DFT results

Compound & Functional & Calculated smallest valence-to-conduction band separation at the same k-point [eV] \\
\hline
double perovskite Sr2LuReO6 & HSE & 1.43 \\